r2SCAN run on monoclinic Ba3PtIn3 (C2/m) finished: maximum ρλ over the transport axes = 69.7 ×10⁻¹⁶ Ω m²
r2SCAN run on tetragonal Cu2PtGa (P4/mmm) finished: real part of the relative permittivity at 633 nm = -7.0, imaginary part of the dielectric function at 633 nm = 14